Formula & Space group & System & Functional & Result \\
\hline
GeKRbSSe$_2$ & C2/m, monoclinic & - & r²SCAN+rVV10 & electron mass (along b) 0.81 m_e; electron mass (at 21° from the normal to the ab plane) 0.83 m_e; electron mass (along [10−1]) 1.8 m_e \\
Ba$_2$Sn$_3$Zn$_2$ & Cmcm, orthorhombic & - & r²SCAN & plasma frequency 2.24 eV; rms Fermi velocity 4.06 ×10⁵ m/s; resistivity times mean free path 45.4 ×10⁻¹⁶ Ω m²; lowest plasma frequency 1.72 eV; highest plasma frequency 2.84 eV; resistivity times mean free path along best axis 31.5 ×10⁻¹⁶ Ω m² \\
SrTiO3 & Imma & (011) surface, ending in SrO (out of SrO2) over O and, on the other side, ending in O (out of SrO2) over Ti & r²SCAN & mean surface energy 1.66 J/m²; mean tensile surface stress averaged over directions -1.1 N/m \\
NbP$_2$ & C2/m, monoclinic & - & r²SCAN & formation energy -0.77 eV/atom \\
O$_4$SnZn$_2$ & R-3, rhombohedral & - & r²SCAN & net magnetic moment 0.00 μB/atom \\
AsRu$_5$V$_2$ & Pbam, orthorhombic & - & r²SCAN & permittivity at 633 nm (ε1) 15; permittivity at 633 nm (ε2) 52 \\
Sn3Pt2Se10 & P-3m1 & +1% biaxial strain in the (0001) plane & rev-vdW-DF2 & density of states within about 0.4 eV of the Fermi level 0.204 states/eV per atom; energy relative to the unstrained cell 1.820 meV/atom; mean in-plane stress, positive in tension 1.228 GPa \\
AlC$_2$Mo$_4$Zn & P-6m2, hexagonal & - & r²SCAN & mean Bader charge (Mo) 0.61 e; mean Bader charge (Zn) -0.17 e; mean Bader charge (Al) 0.65 e; mean Bader charge (C) -1.46 e \\